| Crystal | Space group | Method | Result |
|---|---|---|---|
| rhombohedral HfNb₂Si₂C₅ | R3m | DFT (r2SCAN) | cell volume (hexagonal axes) 390.6 Å³; number of atoms in the cell 30; volume per atom 13.02 Å³ |
| rhombohedral BeZnSeTe | R3m | DFT-PBEsol | unit cell volume (hexagonal axes, 12 atoms) 265.8 Å³ |